At the r2SCAN level, α-BaAl₂Ge₂ shows a perceptual lightness L* of 79, a CIELAB a* (+ red, − green) of -1, a CIELAB b* of -2 and a metric chroma C*_ab of 2.

According to r2SCAN, SrLa₂Ru in P3̄m1 has a perceptual lightness L* of 77, a CIELAB a* (+ red, − green) of -2, a CIELAB b* of 3 and a metric chroma C*_ab of 4.

According to r2SCAN, Ba₂AuGa₃Al₄ in P4̄m2 has a perceptual lightness L* of 81, a CIELAB a* (+ red, − green) of 0.00, a CIELAB b* of 0.00 and a metric chroma C*_ab of 0.00.

At the r2SCAN level, Sc4Pd2Ag in R-3m shows a perceptual lightness L* of 72, a CIELAB a* (+ red, − green) of 3, a CIELAB b* of 17 and a metric chroma C*_ab of 17.

At the r2SCAN level, CaPt2In3 in Pn-3m shows a perceptual lightness L* of 85, a CIELAB a* (+ red, − green) of 0.00, a CIELAB b* of 18 and a metric chroma C*_ab of 18.

According to r2SCAN, Zr₈Ta in I4/mmm has a perceptual lightness L* of 79, a CIELAB a* (+ red, − green) of 3, a CIELAB b* of 2 and a metric chroma C*_ab of 3.

At the r²SCAN+rVV10 level, AgSn₃Se₆ in R3 shows a perceptual lightness L* of 68, a CIELAB a* (+ red, − green) of -3, a CIELAB b* of 0.00 and a metric chroma C*_ab of 3.

At the r2SCAN level, Ti₂RhGa₂ in P4/mbm shows a perceptual lightness L* of 79, a CIELAB a* (+ red, − green) of 1, a CIELAB b* of 1 and a metric chroma C*_ab of 2.

According to r2SCAN, Sc₂MgNi₂ in P4/mbm has a perceptual lightness L* of 78, a CIELAB a* (+ red, − green) of 4, a CIELAB b* of 0.00 and a metric chroma C*_ab of 4.

At the r2SCAN level, NiRhCu₄ in P4/mmm shows a perceptual lightness L* of 84, a CIELAB a* (+ red, − green) of 0.00, a CIELAB b* of 5 and a metric chroma C*_ab of 5.

According to r2SCAN, La₅RuSn₂ in Pbam has a perceptual lightness L* of 75, a CIELAB a* (+ red, − green) of 1, a CIELAB b* of -2 and a metric chroma C*_ab of 2.

According to r²SCAN+rVV10, MgGaTe₃ in P2₁/m has a perceptual lightness L* of 64, a CIELAB a* (+ red, − green) of 5, a CIELAB b* of 10 and a metric chroma C*_ab of 12.

According to r2SCAN, Zr₄Cu₃ in I4/mmm has a perceptual lightness L* of 81, a CIELAB a* (+ red, − green) of -2, a CIELAB b* of 0.00 and a metric chroma C*_ab of 2.

According to r2SCAN, RhAl₈ in I4/mmm has a perceptual lightness L* of 89, a CIELAB a* (+ red, − green) of 2, a CIELAB b* of 1 and a metric chroma C*_ab of 2.

According to r2SCAN, Zr₃Ru in Cmcm has a perceptual lightness L* of 79, a CIELAB a* (+ red, − green) of 1, a CIELAB b* of 0.00 and a metric chroma C*_ab of 1.

According to r2SCAN, AcRh2Si in Cmcm has a perceptual lightness L* of 76, a CIELAB a* (+ red, − green) of 1, a CIELAB b* of 0.00 and a metric chroma C*_ab of 1.

According to r2SCAN, MoPt₂Ge₂Si in Pmc2₁ has a perceptual lightness L* of 74, a CIELAB a* (+ red, − green) of 0.00, a CIELAB b* of 1 and a metric chroma C*_ab of 1.

At the r²SCAN+rVV10 level, YIn₂GeTe₄ in P2/m shows a perceptual lightness L* of 76, a CIELAB a* (+ red, − green) of 5, a CIELAB b* of -2 and a metric chroma C*_ab of 5.

According to r2SCAN, LuNiC₂ in Amm2 has a perceptual lightness L* of 70, a CIELAB a* (+ red, − green) of 0.00, a CIELAB b* of 10 and a metric chroma C*_ab of 10.

At the r2SCAN level, HfZr₂Pt in P4/mmm shows a perceptual lightness L* of 84, a CIELAB a* (+ red, − green) of -2, a CIELAB b* of 10 and a metric chroma C*_ab of 10.

According to r2SCAN, Ba₆Au₅Ge in Cmmm has a perceptual lightness L* of 70, a CIELAB a* (+ red, − green) of 11, a CIELAB b* of 16 and a metric chroma C*_ab of 20.

At the r2SCAN level, Ba2IrZn2 in C2/m shows a perceptual lightness L* of 75, a CIELAB a* (+ red, − green) of -1, a CIELAB b* of 0.00 and a metric chroma C*_ab of 1.

At the r2SCAN level, Cu₇ZnAl₄ in P1̄ shows a perceptual lightness L* of 83, a CIELAB a* (+ red, − green) of 0.00, a CIELAB b* of 2 and a metric chroma C*_ab of 2.

At the r2SCAN level, Sc₆GaAs₂Se₃ in C2/m shows a perceptual lightness L* of 65, a CIELAB a* (+ red, − green) of 3, a CIELAB b* of 2 and a metric chroma C*_ab of 4.